Computed values

Formula  Symmetry  Functional  Result
As2OSeS  P1  r2SCAN+D3(BJ)  cell volume V 215.7 Å³; number of formula units Z 2
w-indium(III) nitride  -  PBE+D3  cell volume V (Z = 2) 62.88 Å³
tetragonal Ga2CuAsTe2  I-4m2, tetragonal  DFT-LDA  cell volume V (Z = 2) 295.9 Å³
InGa2AlSb4  R3m  HISS+SOC  cell volume V (hexagonal axes, 24 atoms) 719.4 Å³
TaCu  Pm-3m  HISS  cell volume V 29.74 Å³; number of formula units Z 1
InRuNi2C  P4/mmm  hybrid DFT (HSE06)  cell volume V 59.88 Å³; number of formula units Z 1
Zr3Si5Ge8  Pmm2  DFT (PBE)  cell volume V 382.4 Å³; number of formula units Z 1
tetragonal Zn3BeSe4  P-4m2, tetragonal  DFT (PBEsol)  cell volume V (Z = 1) 167.3 Å³
Sr2ZrTiO6  Amm2  SevenNet-0+D3(BJ) (machine-learned potential)  cell volume V (20 atoms) 270.8 Å³; volume per atom 13.54 Å³
TiAgAuGa  P4/nmm  MACE-MPA-0 (machine-learned potential)  cell volume V (8 atoms) 136.1 Å³
orthorhombic NbHfN2  Pbcm, orthorhombic  DFT (r2SCAN)  cell volume V (Z = 4) 178.1 Å³
hexagonal BaGeTeO6  P-6c2, hexagonal  DFT (r2SCAN)  cell volume V 263.5 Å³; number of atoms in the cell 18
Pt3PdSi4  Pm  DFT (PBEsol)  cell volume V 118.5 Å³; number of formula units Z 1; volume per atom 14.81 Å³
orthorhombic TiGeO4  Cmmm, orthorhombic  r2SCAN+rVV10  cell volume V 117.8 Å³; number of formula units Z 2; volume per atom 9.820 Å³
rhombohedral Tl3SbTe3  R3m, rhombohedral  r2SCAN+rVV10  cell volume V (hexagonal axes, 21 atoms) 744.2 Å³; volume per atom 35.44 Å³
SnTeO4  Cmmm  PBE+D3(BJ)  cell volume V (Z = 2) 166.4 Å³
cubic InSr3O  Pm-3m, cubic  DFT-LDA  cell volume V 130.8 Å³; number of formula units Z 1
low quartz (silicon dioxide)  -  MS2  cell volume V (9 atoms) 115.2 Å³
orthorhombic Zn3CdSe4  Pmm2, orthorhombic  PET-OMat-S+D3(BJ) (machine-learned potential)  cell volume V 192.4 Å³; number of formula units Z 1; volume per atom 24.05 Å³
rhombohedral Hg5Cd2S7  R3m, rhombohedral  DFT (PBEsol)  cell volume V (hexagonal axes) 1064 Å³; number of atoms in the cell 42
rhombohedral CrKSeTe  R3m, rhombohedral  DFT (PBEsol)  cell volume V (hexagonal axes, Z = 3) 304.3 Å³
cubic Cs2FBr  Fm-3m, cubic  DFT (PBEsol)  cell volume V 515.7 Å³; number of formula units Z 4
cubic GaV4Te8  F-43m, cubic  DFT (r2SCAN)  cell volume V 1388 Å³; number of atoms in the cell 52
NiAs-type barium monoxide  P63/mmc, hexagonal  DFT (r2SCAN)  cell volume V 84.64 Å³; number of formula units Z 2
Ge4As2Te7  R-3m  r2SCAN+rVV10  cell volume V (hexagonal axes) 1055 Å³; number of atoms in the cell 39; volume per atom 27.06 Å³
CrB-type niobium monoboride  -  vdW-DF3-opt2  cell volume V 91.02 Å³; number of formula units Z 4; volume per atom 11.38 Å³
rhombohedral CeCaN2  R-3m, rhombohedral  DFT (r2SCAN)  cell volume V (hexagonal axes) 188.3 Å³; number of atoms in the cell 12
CdAlInGeSbAs3  P1  PET-OMat-S (machine-learned potential)  cell volume V 223.2 Å³; number of formula units Z 1; volume per atom 27.90 Å³
monoclinic Ga2In3P2As3  C2, monoclinic  DFT (r2SCAN)  cell volume V (20 atoms) 500.9 Å³
tetragonal Cd3BeTe4  I-42m, tetragonal  hybrid DFT (HSE06)  cell volume V (16 atoms) 503.9 Å³
orthorhombic Ga4PbSrO8  Imm2, orthorhombic  DFT (r2SCAN)  cell volume V 402.4 Å³; number of formula units Z 2
tetragonal dihafnium nitride  P42/mnm, tetragonal  revPBE  cell volume V (6 atoms) 94.89 Å³